First-principles data

At the r2SCAN level, ScRuGe (P-62m) shows a shear modulus of 90.4 GPa, a Young's modulus of 228 GPa, a Poisson ratio of 0.26, a density of 7.51 g/cm³, a hydrostatic bulk modulus of 157 GPa and a universal anisotropy index of 0.39.